DFT results

1. I4/mmm In(101) on C2/m NbAs2(10-1): r2SCAN+rVV10 W_sep 1.19 J m-2, shortest nearest-neighbor distance across the interface 2.75 Å, work function difference (film minus the substrate) -1.18 eV
2. orthorhombic Ba2CuO3 (Immm, #71): r2SCAN 44 component of the elastic stiffness tensor in Voigt notation 44.6 GPa, 55 component of the elastic stiffness tensor in Voigt notation 29.5 GPa, 66 component of the elastic stiffness tensor in Voigt notation 45.5 GPa
3. Zn2SeTe (P-4m2), +1% uniaxial strain along [001]: CHGNet 0.3.0 (machine-learned potential) strain-induced change in total energy 0.240 meV per atom, σ (uniaxial, tension positive) 0.239 GPa
4. rhombohedral Mo2O11Ta2 (R-3m, #166): HSE06 calculated direct band gap 4.06 eV, calculated E_g^SOC 3.94 eV, calculated direct band gap with SOC 3.94 eV